DFT results

Pt3Ag (I4/mmm)
functional: r2SCAN meta-GGA
unit cell volume (8 atoms): 125.3 Å³
volume per atom: 15.66 Å³

HfVSi4 (Amm2)
functional: SevenNet-l3i5 (machine-learned potential)
unit cell volume (12 atoms): 177.1 Å³

MgSbF5 (C2/c)
functional: r²SCAN+rVV10
cell volume V: 388.1 Å³
number of atoms in the cell: 28

NaTl4Cl5 (C2/m)
functional: r²SCAN+rVV10
volume of the conventional unit cell: 591.6 Å³
number of atoms in the cell: 20

B4N3As (Pmm2)
functional: GFN1-xTB (tight binding)
remark: doubtful: it relaxed to a cell whose proportions differ from the given one's by over 8%
volume of the conventional unit cell (8 atoms): 82.34 Å³

TaCo2Al5 (I4/mmm)
functional: EAM (force field)
remark: doubtful: it relaxed to a cell whose proportions differ from the given one's by over 8%
unit cell volume (Z = 2): 241.8 Å³

LaNiIr4 (Ima2)
functional: r2SCAN meta-GGA
unit cell volume (24 atoms): 409.0 Å³

rhombohedral ZnIn2S4
functional: r²SCAN+rVV10
unit cell volume (hexagonal axes): 476.9 Å³
number of formula units Z: 3

K3Sb (P6_3/mmc)
functional: DFT (PBEsol)
conventional cell volume: 335.4 Å³
number of formula units Z: 2

Sc6Ga2CO (P4/mmm)
functional: r2SCAN meta-GGA
unit cell volume: 170.7 Å³
number of atoms in the cell: 10
volume per atom: 17.07 Å³

MgHfPd2 (Fm-3m)
functional: DFT (PBEsol)
volume of the conventional unit cell: 267.3 Å³
number of atoms in the cell: 16

LuAlF6 (R-3)
functional: r2SCAN meta-GGA
conventional cell volume (hexagonal axes): 338.2 Å³
number of formula units Z: 3